{"formula": "ordered HfSnSe0.5S3.5", "sg": "P1, no. 1", "xc": "DFT-PBEsol", "unit-cell volume (12 atoms) [Å³]": 242.6, "volume per atom [Å³]": 20.21}
{"formula": "MoSi2-type Ti2Pd", "sg": "I4/mmm, no. 139", "xc": "DFT-r2SCAN", "unit-cell volume [Å³]": 95.58, "number of atoms in the cell": 6}